Calculated properties

Cs2Rb3KTa2O8 [R3]; PBE0; formation energy -2.27 eV atom⁻¹
Sr$_2$Cu$_2$Zn [Immm]; PET-OMAD-S (machine-learned potential); formation energy -0.07 eV atom⁻¹
Tl$_4$SeClF [P2$_1$/m]; r²SCAN+rVV10; formation energy -1.02 eV atom⁻¹
Sr$_2$EuFeO$_5$ [Fmmm]; r²SCAN+U; formation energy -2.73 eV atom⁻¹
Mg$_2$MnFe$_2$H$_{10}$ [P1]; r²SCAN; formation energy -0.20 eV atom⁻¹
Ti$_2$ZnIn [P4/mmm]; GGA-PBEsol; formation energy -0.22 eV atom⁻¹
HfMnZn2 [P21]; r²SCAN; formation energy -0.19 eV atom⁻¹
C15 CaAl$_2$ [Fd$\bar{3}$m]; r²SCAN-L; formation energy -0.37 eV atom⁻¹; vs experiment: formation enthalpy = -100 kJ/mol
D022-MgAl$_3$; r²SCAN; formation energy 0.02 eV atom⁻¹
CsAgI2 [P4/nmm]; optB86b-vdW; formation energy -1.16 eV atom⁻¹
Li$_3$Co$_2$Pt$_7$Ga$_4$ [P4/nmm]; GGA-PBEsol; formation energy -0.61 eV atom⁻¹
La$_2$Au$_3$Zn$_4$Ge [P$\bar{4}$m2]; r²SCAN; formation energy -0.59 eV atom⁻¹